Computed values

CdPb₃Se₄ (Amm2), pressure: 1 GPa
functional: r2SCAN+rVV10
median optical excitation energy: 3.076 eV